Simulation summary

Crystal & Symmetry & Theory & Result \\
\hline
Be2Co2U & I4/mmm & DFT (PBE) & calculated bandgap energy 0.00 eV \\
WMoCAl & P3m1 & r2SCAN meta-GGA & volume 13.1 Å^3/atom \\
AlTaO4 (aluminum tantalate) & I41/a & r2SCAN meta-GGA & calculated lowest direct bandgap 4.18 eV \\
TlMn2F5 & Cmmm & r2SCAN+U & calculated bandgap energy 3.07 eV \\